Zr2Pt2Cu2InAl (No. 115)
functional: DFT-r2SCAN
reflectance (450 nm): 45 %
reflectance (550 nm): 43 %
reflectance (633 nm): 48 %
reflectance (650 nm): 50 %

Sr2AuZn2 (No. 12)
functional: DFT-r2SCAN
reflectance (450 nm): 56 %
reflectance (550 nm): 61 %
reflectance (633 nm): 70 %
reflectance (650 nm): 71 %

Sr4TlSn3 (Pmm2)
functional: DFT-r2SCAN
reflectance (450 nm): 47 %
reflectance (550 nm): 49 %
reflectance (633 nm): 43 %
reflectance (650 nm): 42 %

Ag6Au2Sb (No. 71)
functional: DFT-r2SCAN
reflectance (450 nm): 66 %
reflectance (550 nm): 72 %
reflectance (633 nm): 77 %
reflectance (650 nm): 78 %

Ag8SeS2 (No. 12)
functional: DFT-r2SCAN
reflectance (450 nm): 33 %
reflectance (550 nm): 36 %
reflectance (633 nm): 38 %
reflectance (650 nm): 38 %

Mg2IrAu (No. 225)
functional: DFT-r2SCAN
reflectance (450 nm): 57 %
reflectance (550 nm): 64 %
reflectance (633 nm): 67 %
reflectance (650 nm): 68 %

GdRh2B2C (No. 139)
functional: DFT-r2SCAN
reflectance (450 nm): 52 %
reflectance (550 nm): 50 %
reflectance (633 nm): 50 %
reflectance (650 nm): 50 %

La4SeBr5 (No. 12)
functional: r2SCAN+rVV10
reflectance (450 nm): 24 %
reflectance (550 nm): 25 %
reflectance (633 nm): 41 %
reflectance (650 nm): 43 %

Y2CuAu4Ga3 (No. 115)
functional: DFT-r2SCAN
reflectance (450 nm): 39 %
reflectance (550 nm): 52 %
reflectance (633 nm): 68 %
reflectance (650 nm): 70 %

Ba3Ag9Ga2 (No. 71)
functional: DFT-r2SCAN
reflectance (450 nm): 64 %
reflectance (550 nm): 64 %
reflectance (633 nm): 66 %
reflectance (650 nm): 67 %

Ti2TaB6 (No. 191)
functional: DFT-r2SCAN
reflectance (450 nm): 49 %
reflectance (550 nm): 52 %
reflectance (633 nm): 53 %
reflectance (650 nm): 53 %

Sr2Cu5Si3 (No. 72)
functional: DFT-r2SCAN
reflectance (450 nm): 44 %
reflectance (550 nm): 60 %
reflectance (633 nm): 62 %
reflectance (650 nm): 63 %

Sc4MgCu2Au (No. 166)
functional: DFT-r2SCAN
reflectance (450 nm): 41 %
reflectance (550 nm): 47 %
reflectance (633 nm): 48 %
reflectance (650 nm): 49 %

Ca2Ru2C3 (P21/c)
functional: DFT-r2SCAN
reflectance (450 nm): 44 %
reflectance (550 nm): 44 %
reflectance (633 nm): 48 %
reflectance (650 nm): 48 %

Ca6Ge2ON (No. 225)
functional: DFT-r2SCAN
reflectance (450 nm): 31 %
reflectance (550 nm): 27 %
reflectance (633 nm): 22 %
reflectance (650 nm): 21 %

Sr2Rh2Si (No. 15)
functional: DFT-r2SCAN
reflectance (450 nm): 45 %
reflectance (550 nm): 51 %
reflectance (633 nm): 52 %
reflectance (650 nm): 53 %

Sr3Ni4Cu4 (No. 217)
functional: DFT-r2SCAN
reflectance (450 nm): 55 %
reflectance (550 nm): 53 %
reflectance (633 nm): 57 %
reflectance (650 nm): 57 %

NiAu2 (I4/mmm)
functional: DFT-r2SCAN
reflectance (450 nm): 56 %
reflectance (550 nm): 63 %
reflectance (633 nm): 67 %
reflectance (650 nm): 68 %

Ca3MgZn (No. 63)
functional: DFT-r2SCAN
reflectance (450 nm): 47 %
reflectance (550 nm): 56 %
reflectance (633 nm): 76 %
reflectance (650 nm): 76 %

Sr2In3Bi2 (No. 12)
functional: r2SCAN+rVV10
reflectance (450 nm): 55 %
reflectance (550 nm): 54 %
reflectance (633 nm): 55 %
reflectance (650 nm): 55 %

La2IrPt3Al4 (No. 115)
functional: DFT-r2SCAN
reflectance (450 nm): 50 %
reflectance (550 nm): 53 %
reflectance (633 nm): 55 %
reflectance (650 nm): 56 %

MgHf6In (No. 123)
functional: DFT-r2SCAN
reflectance (450 nm): 51 %
reflectance (550 nm): 59 %
reflectance (633 nm): 58 %
reflectance (650 nm): 59 %

Y3GeTe2 (No. 71)
functional: r2SCAN+rVV10
reflectance (450 nm): 32 %
reflectance (550 nm): 35 %
reflectance (633 nm): 34 %
reflectance (650 nm): 34 %

Hf2ZrPd9 (No. 123)
functional: DFT-r2SCAN
reflectance (450 nm): 66 %
reflectance (550 nm): 62 %
reflectance (633 nm): 57 %
reflectance (650 nm): 56 %